DFT results

DFT-LDA predicts that Mo2Nb2W in C2/m, No. 12 has a conventional cell volume (10 atoms) of 159.5 Å³ and a volume per atom of 15.95 Å³.
DFT (PBE) predicts that tetragonal AgCl2Cs has a conventional cell volume (Z = 2) of 263.0 Å³ and a volume per atom of 32.87 Å³.